Simulation summary

- WMoN2 (P3m1): PET-OMAD-S (machine-learned potential) cell volume V 46.01 Å³, number of atoms in the cell 4
- Na2Mg2PSb (P4mm): r2SCAN meta-GGA volume of the conventional unit cell (6 atoms) 145.2 Å³, volume per atom 24.20 Å³